Simulation summary

Within RPBE, Ti3C2N [Immm] is found to have an adsorption energy of atomic chlorine at the GGA-RPBE level of -0.58 eV, a RPBE-calculated adsorption energy E_ads for OH of 0.03 eV and a RPBE adsorption energy difference ΔE_Cl − ΔE_OH of -0.615 eV.